Calculated properties

* intermetallic V3Zn [Cmmm, #65]: r2SCAN volume of the unit cell (Z = 2) 107.1 Å³
* yttrium mercury selenide (Y3HgSe2) [Immm, #71]: r2SCAN volume of the unit cell (Z = 2) 304.6 Å³